Task: estimate the r2SCAN meta-GGA result for Sc3RuSi3 (Pnma).
Answer: volume-specific absorption cross-section σ_abs/V of a small sphere in H₂O (400–700 nm) 15 μm²/μm³ and volume-specific absorption cross-section σ_abs/V of a small sphere in H₂O (700–1350 nm) 5.8 μm²/μm³

Task: estimate the r2SCAN meta-GGA result for Sr2CeOsO6 (P21/c).
Answer: 2p orbital population per O atom (occupied states) 4.9 and oxygen 2p band centre (filled states only, valence band top at zero) -4.58 eV

Q: What does HSE06 hybrid DFT give for Mg14FeCrO16 (Pmmm)?
A: The high-frequency dielectric constant is 3.21, the index of refraction (n) is 1.79, the refractive index anisotropy (Δn) is 0.011, the sub-bandgap reflectance is 0.081 and the electronic polarizability volume is 30.7 Å³ per formula unit.

Task: estimate the r²SCAN+U result for MnSiO3 (Pbcn).
Answer: r.m.s. amplitude of vibration of manganese parallel to the a axis at 298 K 0.093 Å, u_rms(Mn) along b at 298 K 0.093 Å, root mean square atomic displacement (Mn, ∥ c, 298 K) 0.080 Å, r.m.s. amplitude of vibration of silicon parallel to the a axis at 298 K 0.068 Å, u_rms(Si) along b at 298 K 0.083 Å and root mean square atomic displacement (Si, ∥ c, 298 K) 0.067 Å